Formula, Space group, Case, Method, Remark, Result
Ho2Mo2C3, "C2/m, No. 12", -, DFT-r2SCAN, -, TCR at 300 K 0.45 % per K; electrical resistivity at 77 K 6.8 μΩ·cm; 8 nm wire resistivity at 300 K along the best of three axes 99 μΩ·cm; current-weighted carrier mean free path ℓ (300 K) 4.7 nm; Drude scattering time τ at 300 K 11 fs; electronic thermal conductivity from the Wiedemann–Franz law at 300 K 11 W/m·K
ordered BeTe0.75Se0.25, "P-4m2, No. 115", "vacant selenium site, under the most favorable growth conditions for the defect", r²SCAN with HSE06 band edges, -, "formation energy (charge +2, Fermi level at VBM) 0.51 eV; formation energy (charge +1, Fermi level at VBM) 1.87 eV; formation energy (charge 0, Fermi level at VBM) 3.43 eV; formation energy (charge -1, Fermi level at VBM) 5.70 eV; formation energy (charge -2, Fermi level at VBM) 7.66 eV; formation energy (charge -3, Fermi level at VBM) 10.50 eV"
Sc2Te2.25Se0.75, "Fddd, No. 70", disordered solid solution, r²SCAN+rVV10, -, average scandium–tellurium nearest-neighbour (NN) separation 2.91 Å; average scandium–selenium nearest-neighbour (NN) separation 2.74 Å
CaPtBi, "F-43m, No. 216", -, r²SCAN+rVV10, -, bulk elastic modulus 76 GPa
Ru2SiO7, "C2/c, No. 15", -, r²SCAN+rVV10, -, formation energy -1.60 eV atom⁻¹
Th2Cu2Sn, P4/mbm, (201) surface, DFT-r2SCAN, "on (201), C next to Cu and Th, O to Th", CO2 dissociation barrier relative to the adsorbed molecule at the r2SCAN level 1.17 eV; CO2 dissociation TS energy (r2SCAN) -1.37 eV
AcBi3S6, P21/m, "interstitial S, in the growth that favours it most", r²SCAN+rVV10 with HSE06 band edges, further charges may be stable, formation energy (EF = Eg/2) 1.22 eV
Te (tellurium), "R-3, No. 148", -, r²SCAN+rVV10, -, Te RMS displacement per axis at 298 K 0.135 Å
Ag5Si, "Amm2, No. 38", +2% strain applied along the [100] axis, DFT-r2SCAN, -, longest Si bond length in the first coordination shell 2.909 Å; strain averaged over the two transverse directions -0.694 %
Sc4SiN2S, "P-6m2, No. 187", -, DFT-r2SCAN, -, Sc 3d electron count per atom (filled states) 1.7; barycentre of the filled part of the Sc 3d band referenced to the Fermi energy -3.15 eV; Si 3p electron count per atom (filled states) 3.0; barycentre of the filled part of the Si 3p band referenced to the Fermi energy -2.51 eV; N 2p electron count per atom (filled states) 4.2; barycentre of the filled part of the N 2p band referenced to the Fermi energy -4.23 eV
SrAg2GeSe2S2, "C2, No. 5", -, DFT-r2SCAN, -, elastic constant C11 61.7 GPa; elastic constant C12 40.0 GPa; elastic constant C13 22.6 GPa; elastic constant C22 99.3 GPa; elastic constant C23 34.4 GPa; elastic constant C33 51.4 GPa
W3Se2Te4, "P-6m2, No. 187", "biaxial ε∥ = +2%, (0001) plane", N12-SX, -, calculated band gap 0.44 eV
Ba2BiScO6, "Fm-3m, No. 225", free carriers (electrons), r²SCAN with spin–orbit coupling, -, Seebeck coefficient S at T = 600 K and doping concentration 1e+18 cm⁻³ -612 uV/K; Seebeck coefficient S at T = 600 K and doping concentration 1e+19 cm⁻³ -414 uV/K; Seebeck coefficient S at T = 600 K and doping concentration 1e+20 cm⁻³ -225 uV/K; Seebeck coefficient S at T = 600 K and doping concentration 1e+21 cm⁻³ -79 uV/K
Sr2ThH8, "Immm, No. 71", -, DFT-r2SCAN, without LO-TO splitting, highest Γ-point phonon frequency 1299 cm-1
sphalerite-type cadmium telluride, -, holes, HSE06 with spin–orbit coupling, -, Seebeck coefficient S at T = 300 K and doping concentration 1e+18 cm⁻³ 463 uV/K; Seebeck coefficient S at T = 300 K and doping concentration 1e+19 cm⁻³ 269 uV/K; Seebeck coefficient S at T = 300 K and doping concentration 1e+20 cm⁻³ 104 uV/K; Seebeck coefficient S at T = 300 K and doping concentration 1e+21 cm⁻³ 30 uV/K
BaCoOS, "Cmcm, No. 63", at 600 kelvin, DFT-r2SCAN, -, frequency at 50% cumulative lattice thermal conductivity 49 cm-1; frequency at 90% cumulative lattice thermal conductivity 193 cm-1
CuAlSnSe4, "I-4, No. 82", -, HSE06 with spin–orbit coupling, -, "S (undoped, τ ∝ 1/DOS, 900 K) -816 uV/K"
ordered Ba0.25Ca0.75O, "Cmmm, No. 65", -, DFT-PBEsol, -, volume per atom 15.4 Å³ per atom
LaRuSn, P4/nmm, -, HSE12s, -, lowest q = 0 optical phonon frequency ν_opt (minus sign if imaginary) 83.23 cm-1
ZnGeAsP, "Cc, No. 9", free carriers (electrons), r²SCAN with spin–orbit coupling, -, Seebeck coefficient S at T = 600 K and doping concentration 1e+18 cm⁻³ -572 uV/K; Seebeck coefficient S at T = 600 K and doping concentration 1e+19 cm⁻³ -377 uV/K; Seebeck coefficient S at T = 600 K and doping concentration 1e+20 cm⁻³ -207 uV/K; Seebeck coefficient S at T = 600 K and doping concentration 1e+21 cm⁻³ -91 uV/K
GdRh4B4, P42/nmc, -, DFT-r2SCAN, -, EFG tensor eigenvalue Vzz for Gd -11.7 ×10²¹ V/m²; EFG asymmetry parameter η at the Gd site 0.00; absolute value of the nuclear quadrupole coupling constant of gadolinium 359 MHz; max. NQR freq. (Gd) 179 MHz; EFG tensor eigenvalue Vzz for Rh -2.98 ×10²¹ V/m²; EFG asymmetry parameter η at the Rh site 0.56
UHBr2, "P63/mmc, No. 194", -, r²SCAN+rVV10, -, "U 6d electron count per atom (filled states) 2.0; U 5f electron count per atom (filled states) 3.2; uranium 5f band centre (filled states only, valence band top at zero) -0.40 eV; H 1s electron count per atom (filled states) 1.1; hydrogen 1s band centre (filled states only, valence band top at zero) -4.53 eV; Br 4p electron count per atom (filled states) 5.2"
Ba3Ga3Si, "Imm2, No. 44", -, DFT-r2SCAN, -, Ba 5d PDOS at EF (states/eV/Ba atom) 0.49; Ga 4s PDOS at EF (states/eV/Ga atom) 0.014; Ga 4p PDOS at EF (states/eV/Ga atom) 0.46; Si 3p PDOS at EF (states/eV/Si atom) 0.22
Ti2GaN(0001) (P63/mmc)/GdScO3(100) (Pnma), -, -, r²SCAN+rVV10, this method failed a lab check: work of separation, interface separation energy 2.36 J m⁻²
Zn2SnSiAs4, "I-42m, No. 121", at 600 kelvin, DFT-r2SCAN, -, "lattice contribution to the thermal conductivity along a within one grain of size 100 nm 4.3 W/m·K; single-grain lattice thermal conductivity κl (b axis, 100 nm grain) 4.3 W/m·K; κL ∥ c (within one 100 nm grain) 3.2 W/m·K"
Sc4PdAu2Zn, "R-3m, No. 166", -, DFT-r2SCAN, -, reflectance at 450 nm 31 %; reflectance at 550 nm 37 %; reflectance at 633 nm 48 %; reflectance at 650 nm 50 %
Ag2CdSiTe3Se, "Cm, No. 8", -, HSE06 with spin–orbit coupling, -, "undoped Seebeck coefficient along the best-conducting direction at 600 K -264 uV/K; undoped Seebeck coefficient along the best-conducting direction at 900 K -199 uV/K; Seebeck coeff. (intrinsic, 2nd most conductive direction, 600 K) -734 uV/K; Seebeck coeff. (intrinsic, 2nd most conductive direction, 900 K) -498 uV/K; S (undoped, third-best conducting axis, 600 K) -615 uV/K; S (undoped, third-best conducting axis, 900 K) -427 uV/K"
CdZnS2, Cm, "Hg substituting for Cd (site 1 of 2), 1 in 8", DFT-HSE06, doubtful: it includes the strain energy of another functional's geometry, substitutional energy 1.08 eV
KTl3Mn2Sn2Te8, P222, -, r²SCAN+rVV10, -, net magnetic moment μ 0.00 Bohr magnetons per atom
Sr2PdCu6Si, "R-3m, No. 166", -, DFT-r2SCAN, -, mean Sr Bader volume 20.5 Å^3; mean Pd Bader volume 25.5 Å^3; mean Cu Bader volume 16.9 Å^3; mean Si Bader volume 17.5 Å^3
Rb2LiCrS4, "Fddd, No. 70", -, r²SCAN with spin–orbit coupling, -, Cr orbital moment for magnetization along the a axis -0.015 Bohr magnetons; μ_orb of Cr (spins ∥ b) -0.014 Bohr magnetons
Zr2AuZn, P4/mmm, -, DFT-r2SCAN, -, Fermi-level DOS including spin-orbit effects 0.88 per eV per atom